AlGeO2N in Cc, temperature: 300, bands: hse06, carriers: electrons, doping: 19
functional: r2SCAN's bands fitted to HSE06's (with spin-orbit coupling)
band gap of the bands used, in HSE06 with spin-orbit coupling: 4.79 eV

Rb2MgTe2 in Ibam, #72
functional: r2SCAN's bands fitted to HSE06's (with spin-orbit coupling)
band gap of the bands used, in HSE06 with spin-orbit coupling: 3.05 eV

Ag2ZnGeTe4 in I-4, #82, temperature: 300, bands: hse06, carriers: electrons, doping: 19
functional: r2SCAN's bands fitted to HSE06's (with spin-orbit coupling)
band gap of the bands used, in HSE06 with spin-orbit coupling: 0.86 eV

wurtzite GaP in P63mc, #186, temperature: 900, bands: hse06, carriers: electrons, doping: 19
functional: r2SCAN's bands fitted to HSE06's (with spin-orbit coupling)
band gap of the bands used, in HSE06 with spin-orbit coupling: 2.14 eV

Ag2PtO3 in Cm, temperature: 900, bands: hse06, carriers: electrons, doping: 19
functional: r2SCAN's bands fitted to HSE06's (with spin-orbit coupling)
band gap of the bands used, in HSE06 with spin-orbit coupling: 1.88 eV

TlGaO2 in Ima2, #46
functional: r2SCAN's bands fitted to HSE06's (with spin-orbit coupling)
band gap of the bands used, in HSE06 with spin-orbit coupling: 3.04 eV

Sr4BiAsO in I4mm
functional: r2SCAN's bands fitted to HSE06's (with spin-orbit coupling)
band gap of the bands used, in HSE06 with spin-orbit coupling: 1.22 eV

Ca4SbBr5 in Cmmm, #65, temperature: 300, bands: hse06, carriers: holes, doping: 19
functional: r2SCAN's bands fitted to HSE06's (with spin-orbit coupling)
band gap of the bands used, in HSE06 with spin-orbit coupling: 2.37 eV

ordered Mg0.75Zn0.25Te in I-42m, #121, temperature: 900, bands: hse06, carriers: holes, doping: 19
functional: r2SCAN's bands fitted to HSE06's (with spin-orbit coupling)
band gap of the bands used, in HSE06 with spin-orbit coupling: 2.64 eV

Al2S3 in R-3c
functional: r2SCAN's bands fitted to HSE06's (with spin-orbit coupling)
band gap of the bands used, in HSE06 with spin-orbit coupling: 3.37 eV